{"compound": "amorphous Ca₇₀Mg₁₀Zr₂₀ alloy", "method": "r²SCAN", "remark": "a learned potential made the glass; the alloy has partly unmixed", "total DOS at the Fermi level [per eV per atom]": 1.1, "band-structure Sommerfeld coefficient γ_band [×10⁻⁴ k_B/K per atom]": 3.2}
{"compound": "TiPt₅Zn₄ intermetallic", "space_group": "P4/mmm", "method": "r²SCAN", "distance to the convex hull [meV per atom]": 24, "cohesive energy Ec [eV atom⁻¹]": 4.61, "D(EF) [per eV per atom]": 0.35, "bare linear specific-heat coefficient γb [mJ/(mol K²)]": 8.2, "mass density [g/cm3]": 14.81, "E_form (SOC) [eV atom⁻¹]": -0.688}
{"compound": "Au₈Zn intermetallic", "space_group": "Immm", "method": "r²SCAN", "distance to the convex hull [meV per atom]": 7, "cohesive energy Ec [eV atom⁻¹]": 3.27, "D(EF) [per eV per atom]": 0.29, "bare linear specific-heat coefficient γb [mJ/(mol K²)]": 6.21, "mass density [g/cm3]": 17.64, "E_form (SOC) [eV atom⁻¹]": -0.062}
{"compound": "infinite-layer NiLaO₂", "system": "-3% (100) biaxial strain, out-of-plane dimension fixed", "method": "PBEsol+DMFT", "electronic heat capacity coefficient [mJ/(mol K²)]": 21.180}
{"compound": "Hf3ZrPd12", "space_group": "P4/mmm", "method": "r²SCAN", "distance to the convex hull [meV per atom]": 19, "cohesive energy Ec [eV atom⁻¹]": 5.48, "D(EF) [per eV per atom]": 0.18, "bare linear specific-heat coefficient γb [mJ/(mol K²)]": 6.7, "mass density [g/cm3]": 12.48, "E_form (SOC) [eV atom⁻¹]": -0.853}
{"compound": "V₃Mn₄Si (vanadium manganese silicide)", "space_group": "R3̄m", "system": "+1% [11̄00] uniaxial strain", "method": "PBEsol+DMFT", "electronic heat capacity coefficient [mJ/(mol K²)]": 28.040}
{"compound": "TiAuIn intermetallic", "space_group": "F4̄3m", "method": "r²SCAN", "vib. entropy (50 K) [J/(mol K)]": 12.6, "vib. entropy (100 K) [J/(mol K)]": 38.4, "vib. entropy (200 K) [J/(mol K)]": 80.1, "vib. entropy (298 K) [J/(mol K)]": 107.7, "vib. entropy (600 K) [J/(mol K)]": 158.7, "vib. entropy (1000 K) [J/(mol K)]": 196.5}
{"compound": "Fe₆ZnInN₂ (iron zinc indium nitride)", "space_group": "R3̄m", "method": "r²SCAN", "distance to the convex hull [meV per atom]": 65, "cohesive energy Ec [eV atom⁻¹]": 4.16, "D(EF) [per eV per atom]": 0.68, "bare linear specific-heat coefficient γb [mJ/(mol K²)]": 16.1, "mass density [g/cm3]": 7.76}
{"compound": "Ca₂PdF₆ (calcium palladium fluoride)", "space_group": "Cmce", "method": "r²SCAN", "CV at 50 K [J/(mol K)]": 29.7, "CV at 100 K [J/(mol K)]": 92.7, "CV at 200 K [J/(mol K)]": 165.6, "CV at 298 K [J/(mol K)]": 193.5, "CV at 600 K [J/(mol K)]": 216.0, "CV at 1000 K [J/(mol K)]": 221.4}
{"compound": "Mg2AgGe", "space_group": "P4/mmm", "method": "r²SCAN", "distance to the convex hull [meV per atom]": 149, "cohesive energy Ec [eV atom⁻¹]": 2.66, "D(EF) [per eV per atom]": 0.28, "bare linear specific-heat coefficient γb [mJ/(mol K²)]": 2.60, "mass density [g/cm3]": 5.15}
{"compound": "RhCo intermetallic", "space_group": "P4mm", "method": "PBEsol+DMFT", "electronic heat capacity coefficient [mJ/(mol K²)]": 21.80}
{"compound": "Nb₉MoO₂₅ (niobium molybdenum oxide)", "space_group": "C2", "method": "r2SCAN+U", "vib. entropy (50 K) [J/(mol K)]": 38, "vib. entropy (100 K) [J/(mol K)]": 158, "vib. entropy (200 K) [J/(mol K)]": 438, "vib. entropy (298 K) [J/(mol K)]": 676, "vib. entropy (600 K) [J/(mol K)]": 1194, "vib. entropy (1000 K) [J/(mol K)]": 1617}